Simulation summary

Mg9Ni16O32 (R3), temperature: 300
functional: Boltzmann equation in r²SCAN+U
average frequency-normalised phonon broadening at room temperature at the r2SCAN+U level: 1.2 %
r2SCAN+U coherence fraction κ$_{C}$/(κ$_{P}$ + κ$_{C}$) at room temperature: 10 %